Computed values

AFQMC on cohesion (against r2SCAN+rVV10) predicts that Ba2NF [R-3m] has a correction by AFQMC to the cohesive energy of -0.29 eV per atom.